Computed values

formula & space group & theory & electron Frohlich coupling & mean longitudinal polar phonon [meV] \\
\hline
Tb5O10Se2Cl3 & C2/m & r2SCAN meta-GGA & 5.52 & 38 \\